Calculated properties

C8H12Cl6N4O2Re (P21/c) by r2SCAN+rVV10 → sizes of spin moments (with spin-orbit coupling, Re) 1.77 μB, net spin moment (with spin-orbit coupling) 2.94 μB per formula unit
Ga₂GeTe (I4̄2d, tetragonal) by r2SCAN+rVV10 → lattice thermal conductivity in its best direction at 300 K by the Boltzmann equation in r2SCAN 11.05 W/(m K), rise in the lattice thermal conductivity in r2SCAN with dispersion forces at 300 K with one isotope of each element 3.1 %
AgCdCuGeSe₄ (I4̄, tetragonal), electron carriers by HSE06 + spin-orbit coupling → Seebeck coefficient at 900 K (doping 1e+18 per cm³) -343 μV/K, Seebeck coefficient at 900 K (doping 1e+19 per cm³) -176 μV/K, Seebeck coefficient at 900 K (doping 1e+20 per cm³) -82 μV/K
AuZr₂ (C2/m, monoclinic) by r2SCAN meta-GGA → resistivity times mean free path along worst axis 20.5 ×10⁻¹⁶ Ω m²